Q: What does SevenNet-l3i5 (machine-learned potential) give for orthorhombic Sr2AgAuNi2Si4 (space group C222, #21)?
A: The cell volume is 370.0 Å³ and the number of formula units Z is 2.